Calculated properties

Formula; Symmetry; Theory; Result
Rb2KGdCl6; Fm-3m; r2SCAN+rVV10; frequency of the uppermost Cl NQR line 1.20 MHz
Ba2TiNbO6; Fm-3m, No. 225; r2SCAN+U; frequency of the uppermost O NQR line 0.284 MHz